Simulation summary

r2SCAN+rVV10 with HSE06 band edges run on cubic PbTiO3(100)/orthorhombic Sb2Se3(100) heterointerface finished: barrier height for holes going from PbTiO3 to Sb2Se3 = -0.514 eV, barrier height for electrons going from Sb2Se3 to PbTiO3 = 0.852 eV
HSE06 run on cubic GaP(110)/cubic Si(110) heterointerface, lattice match 2 (remark: this method missed its lab check) finished: barrier height for holes going from GaP to Si = -0.47 eV, barrier height for electrons going from Si to GaP = 0.62 eV [expt.: the interface of Si with GaP: valence band offset 0.8 eV (in size, (110) face, amorphous or crystalline Si on GaP(110), photoemission), conduction band offset 0.33 eV (GaP's edge is the higher, (110) face, amorphous or crystalline Si on GaP(110), photoemission)]
r2SCAN+rVV10 with HSE06 band edges run on Pa-3 MgSe2(100) on Pa-3 ZnSe2(100) finished: barrier height for holes going from MgSe2 to ZnSe2 = -0.683 eV, barrier height for electrons going from ZnSe2 to MgSe2 = 0.330 eV
r2SCAN+rVV10 with HSE06 band edges run on I4/mmm Bi2O2Se(103) on Pm-3m CsPbBr3(110) finished: barrier height for holes going from Bi2O2Se to CsPbBr3 = -0.71 eV